Calculated properties

GdPaMn4Si4 in P4/mmm, no. 123
functional: DFT (r2SCAN)
energy above hull: 0.0 meV/atom
cohesive energy: 4.77 eV/atom
states at Fermi level: 0.54 per eV per atom
unenhanced Sommerfeld coefficient: 12.8 mJ/(mol K²)
density: 7.18 g/cm³
formation energy with spin-orbit coupling: -0.584 eV/atom